antiperovskite Sr$_{3}$PbO
functional: DFT (PBE)
unit cell volume: 144.7 Å³
number of formula units Z: 1

BaIrO$_{3}$ (barium iridium oxide) in No. 186
functional: BEEF-vdW
unit cell volume: 155.5 Å³
number of atoms in the cell: 10